Simulation summary

| crystal | space group | system | functional | remark | result |
|---|---|---|---|---|---|
| Ba2 La4 O7 S1 | No. 160 | - | PET-OMAD-S+D3(BJ) (machine-learned potential) | - | softest optical mode frequency at q = 0 (negative if unstable) -74.71 cm^-1 |
| Cs2Hg3Ti2S8 | P-1 | - | r²SCAN+rVV10 | - | zz component of the Cs electric-field-gradient tensor in its principal axis system -3.93 ×10²¹ V/m²; ηQ(Cs) 0.26; modulus of the cesium nuclear quadrupole coupling e²Qq/h 0.326 MHz; position of the highest-frequency peak in the cesium NQR spectrum 0.069 MHz; zz component of the Ti electric-field-gradient tensor in its principal axis system 1.26 ×10²¹ V/m²; ηQ(Ti) 0.75 |
| Ba1 O10 Sm2 Ti3 | No. 63 | - | DFT (r2SCAN) | 4f levels left out | energy above the convex hull 18 meV per atom; crystal density 5.95 g cm⁻³ |
| B1 P1 S4 | No. 23 | S monovacancy | hybrid DFT (HSE06) | further charges may be stable | (0/1+) CTL above the VBM 0.13 eV; (0/1+) CTL below the CBM 2.95 eV |
| I-42m Zr3GeO8(101) on Pnma Ca2SiO4(010) | - | - | r²SCAN+rVV10 with HSE06 band edges | - | VBO (Zr3GeO8 − Ca2SiO4) 0.0620 eV; CBO (Zr3GeO8 − Ca2SiO4) -0.153 eV |
| Cu1 Ge2 P3 | No. 9 | 600 K | DFT (r2SCAN) | - | a-axis lattice thermal conductivity 18 W/(m K); κph ∥ b 16 W/(m K); lattice thermal conductivity along the c axis 17 W/(m K) |
| ScZr3P4 | P2/c | - | DFT (r2SCAN) | - | zz component of the Sc electric-field-gradient tensor in its principal axis system -0.24 ×10²¹ V/m²; ηQ(Sc) 0.20; modulus of the scandium nuclear quadrupole coupling e²Qq/h 1.28 MHz; position of the highest-frequency peak in the scandium NQR spectrum 0.272 MHz |
| monolayer PbI2 stacked on monolayer MoSe2 | - | - | r²SCAN+rVV10 with HSE06 band edges | this method failed a lab check: barrier for holes | VBO (MoSe2 − PbI2) 1.19 eV |
| Cr1 Na3 S6 Zr2 | No. 12 | - | DFT (r2SCAN) | - | volume 20 A^3/atom |
| Al1 La12 Ni6 | No. 204 | - | DFT (r2SCAN) | - | average Bader charge of La 0.87 e; average Bader charge of Ni -1.36 e; average Bader charge of Al -1.77 e |
| Cl1 P1 Se2 Sr4 | No. 139 | - | r²SCAN+rVV10 | - | modulus of the chlorine nuclear quadrupole coupling e²Qq/h 0.320 MHz; position of the highest-frequency peak in the chlorine NQR spectrum 0.160 MHz |
| As1 Ca2 Ni4 Sb3 | No. 115 | - | DFT (r2SCAN) | - | n(As 4s) per atom summed over filled states 1.8; occupied As 4s band center relative to the Fermi level -11.34 eV; n(As 4p) per atom summed over filled states 3.8; occupied As 4p band center relative to the Fermi level -3.99 eV |
| BaPtAg | P-6m2 | - | DFT (r2SCAN) | - | color coordinate L* 68; CIELAB a* 3; yellowness (b*) -6; C* 6 |
| SrNiSb | P63/mmc | - | r²SCAN+rVV10 | - | strontium 4d density of states at the Fermi energy per eV per strontium atom 0.27; nickel 3d density of states at the Fermi energy per eV per nickel atom 1.17; antimony 5s density of states at the Fermi energy per eV per antimony atom 0.017; antimony 5p density of states at the Fermi energy per eV per antimony atom 0.56 |
| As2 Cu1 Y1 | No. 139 | - | DFT (r2SCAN) | - | absorptive part ε2 of the interband dielectric function averaged from 800 to 2500 nm 14 |
| Al1 Cr1 Se3 | No. 11 | - | r²SCAN+rVV10 | - | electron effective mass at 3° from the normal to the bc plane 2.4 m_e; electron mass parallel to the b-axis 2.5 m_e; electron effective mass at 3° from the c axis 22 m_e |
| Ir6 La1 Si4 | No. 187 | Mössbauer signal from 193Ir nuclei | DFT (r2SCAN) | - | average Mössbauer isomer shift (IS) referenced to iridium metal -0.56 mm/s |
| Pb3 Se1 Te2 | No. 164 | temperature: 900, bands: hse06, carriers: electrons, doping: 19 | AMSET without the carriers' screening of phonons (r²SCAN's bands fitted to HSE06's, with spin-orbit coupling) | - | μe (AMSET, 900 K) 158 cm² V⁻¹ s⁻¹; AMSET electron mobility along the second-best axis at 900 K 156 cm² V⁻¹ s⁻¹; relative contribution of polar optical phonons to electron scattering in the pure crystal at 900 K 96 %; intrinsic electron–polar-phonon scattering rate at 900 K 104.4 per ps; μn from AMSET at 900 K and 10¹⁹ electrons/cm³ 147 cm² V⁻¹ s⁻¹; n-type electrical conductivity from AMSET at a carrier density of 10¹⁹ cm⁻³ and T = 900 K 290 S/cm |
| Ca3TeSe2 | P-3m1 | at 600 K | r²SCAN+rVV10 | - | frequency ω at which the normalized cumulative κL reaches 50% 58 cm^-1; frequency ω at which the normalized cumulative κL reaches 90% 123 cm^-1 |
| In2 Li3 | No. 166 | - | RPBE | −0.39 eV and −0.50 eV on other faces | E_ads(H) from RPBE -0.20 eV |
| Ba3(BO3)As | P63/mmc | O on As's site | hybrid DFT (HSE06) | - | (0/1+) CTL above the VBM 1.32 eV; (0/1+) CTL below the CBM 0.98 eV; (1−/0) CTL above the VBM 1.97 eV; (1−/0) CTL below the CBM 0.32 eV |
| Cr3GaN | P-4m2 | - | DFT (r2SCAN) | - | C11 244 GPa; C12 64.4 GPa; C13 66.5 GPa; C33 271 GPa; C44 56.0 GPa; C66 51.5 GPa |
| Ag6 Br12 Mo1 | No. 148 | - | hybrid DFT (HSE06) | - | calculated VBM–CBM gap 0.0 eV |
| amorphous Si25.7Sr11.5O62.8 | - | - | r²SCAN+rVV10 | a learned potential made the glass | mass per unit volume 3.080 g cm⁻³; Young's modulus (Y) 62.141 GPa; avg. CN of cations 4.841; bond length averaged over all bonds 2.047 Å; formation energy per atom (E_form) -3.119 eV per atom |